Simulation summary

With r2SCAN+U+rVV10, we obtain for Al1 F6 Fe1 O6 W2 (space group #146) a conventional cell volume (hexagonal axes) of 590.4 Å³, a number of formula units Z of 3 and a volume per atom of 12.30 Å³. Calculations on TiO2-II with r2SCAN+rVV10 yield a conventional cell volume (Z = 4) of 121.8 Å³. Calculations on Al1 B3 Sb4 (space group #187) with LDA yield a unit cell volume (8 atoms) of 175.3 Å³. Calculations on Ge1 Hg2 Te4 (space group #82) with r2SCAN+rVV10 yield a unit-cell volume of 455.8 Å³ and a number of atoms in the cell of 14. With SevenNet-l3i5 (machine-learned potential), we obtain for lithium tantalum niobium oxide (Li2TaNbO6) (space group #146) a unit-cell volume (hexagonal axes, 30 atoms) of 330.4 Å³. With GGA-PBEsol, we obtain for barium lead tin selenide (BaPbSn2Se6) (space group #123) a unit-cell volume (Z = 1) of 287.7 Å³. With r²SCAN, we obtain for terbium gold germanide (TbAuGe) (space group #186) a volume of the conventional unit cell of 125.7 Å³ and a number of formula units Z of 2. Calculations on copper rhodium telluride (CuRh2Te4) (space group #227) with r2SCAN+rVV10 yield a volume of the unit cell of 1321 Å³ and a number of atoms in the cell of 56. With LDA, we obtain for TaIrAgAl (space group F-43m) a conventional cell volume of 246.3 Å³ and a number of atoms in the cell of 16. Calculations on yttrium carbide (Y2C) (space group #166) with r²SCAN yield a unit cell volume (hexagonal axes) of 208.4 Å³ and a number of formula units Z of 3. With HSE06, we obtain for In5Ga2Sb3As4 (space group R3m) a unit cell volume (hexagonal axes, Z = 3) of 1244 Å³. Calculations on CdNbAu2 (space group P4/mmm) with BEEF-vdW yield a unit cell volume of 75.80 Å³, a number of formula units Z of 1 and a volume per atom of 18.95 Å³.